Computed values

Sr2Ge2Se5 (P21/c), Ge vacancy, site 4e at 0.49 0.02 0.69, in the growth that favours it most; r2SCAN+rVV10 with HSE06 band edges (remark: further charges may be stable); E_form at the VBM (q = +2) -0.08 eV; E_form at the VBM (q = +1) 1.08 eV; E_form at the VBM (q = 0) 1.66 eV; E_form at the VBM (q = -1) 3.07 eV; E_form at the VBM (q = -2) 4.58 eV
monoclinic Y2Si2O7 (No. 11), O-site vacancy, site 4f at 0.33 0.08 0.59, in the growth that favours it most; r2SCAN with HSE06 band edges (remark: further charges may be stable); E_form at the VBM (q = +2) -5.27 eV; E_form at the VBM (q = +1) -1.66 eV; E_form at the VBM (q = 0) 1.46 eV; E_form at the VBM (q = -1) 7.66 eV